Calculated properties

Al4 Fe16 Ge3 O32 [#1]
functional: r²SCAN
remark: the magnetic order is undecided
total magnetic moment per formula unit: 26.00 μB

Br2 O1 Se1 [#2]
functional: r²SCAN
net moment: 0.00 μB/formula unit

Ac2 I2 Tl1 [#164]
functional: rev-vdW-DF2
M_tot: 0.00 μB per formula unit

Nb3In [Pm-3n]
functional: r²SCAN
net magnetic moment per f.u.: 0.00 Bohr magnetons

Na2Li2B2O5 [Cmcm]
functional: r²SCAN
total spin moment: 0.00 μB/formula unit

Cu4 O3 [#141]
functional: r²SCAN
remark: other calculations of this phase find no net moment
magnetic moment: 1.94 μB per formula unit

Ba3Mo2O2(PO4)4 [P-1]
functional: r²SCAN+U
total spin moment: 2.00 μB per formula unit

H2 Sn1 Ti1 V2 [#40]
functional: r²SCAN
magnetic moment per formula unit: 0.00 μB

Te1 Y1 [#187]
functional: r²SCAN+rVV10
magnetic moment per formula unit: 0.8 μB

B1 Hf1 In1 [#164]
functional: r²SCAN
total magnetic moment per formula unit: 0.00 μB

BeAlZr2Te2 [Amm2]
functional: r²SCAN+rVV10
net magnetic moment: 0.00 μB/formula unit

Ga2 In1 Mn2 [#65]
functional: WC
remark: not the ground state
M_tot: 5.51 μB per formula unit

Al5 Co1 Pd4 [#123]
functional: HSE
total magnetic moment: 1.47 μB per formula unit

N1 V3 Zn3 [#227]
functional: r²SCAN
total magnetic moment: 0.00 μB/formula unit

F9 K7 Mg3 O12 Os2 Ta2 [#129]
functional: r²SCAN+rVV10
total magnetic moment: 0.00 μB per formula unit

Ca1 Fe2 O4 [#141]
functional: GGA-PBEsol
magnetic moment: 0.00 μB per formula unit

KAuIn2SeS3 [P3m1]
functional: r²SCAN+rVV10
total magnetic moment: 0.00 μB/formula unit

ZrMn2 Laves phase
functional: GGA-PBE
remark: doubtful; other calculations of this phase find no net moment
magnetic moment: 0.82 μB per formula unit

PdCu3Au4 [P4/mmm]
functional: r²SCAN
net magnetic moment: 0.00 μB/formula unit

Ba2 Fe1 Ni1 O6 [#166]
functional: r²SCAN
remark: the magnetic order is undecided
total spin moment per formula unit: 4.0 μB

MgIn2F4 [I4/mmm]
functional: r²SCAN
total spin moment per formula unit: 0.00 μB

Ba3BiRu2O9 [C2/c]
functional: r²SCAN
magnetic moment: 0.00 μB/formula unit

V2O5 [C2/m]
functional: r²SCAN+rVV10
magnetic moment: 0.00 μB/formula unit

C2 Sc2 W1 [#164]
functional: r²SCAN
magnetic moment: 0.00 μB per formula unit

K4Sr2As2O [I4/mmm]
functional: r²SCAN+rVV10
total magnetic moment: 0.00 μB per formula unit

O6 Sr1 Ta2 [#162]
functional: HSE
magnetic moment: 0.00 μB per formula unit

Fe1 Ir1 Pt2 Rh4 [#10]
functional: r²SCAN
total magnetic moment: 0.00 μB per formula unit

CoSn(BO3)2 [R-3]
functional: r²SCAN+rVV10
remark: the magnetic order is undecided
net magnetic moment per f.u.: 3.0 Bohr magnetons

PbS2 [R-3m]
functional: r²SCAN+rVV10
magnetic moment per formula unit: 0.00 μB

Ag3 Ti1 [#139]
functional: DFT-LDA
magnetic moment per formula unit: 0.3 μB

NbWVO9 [P3m1]
functional: r²SCAN
remark: another spin order may be lower
net moment: 2.00 μB/formula unit

Sr3Al2P4 [C2/c]
functional: r²SCAN+rVV10
net magnetic moment per f.u.: 0.00 Bohr magnetons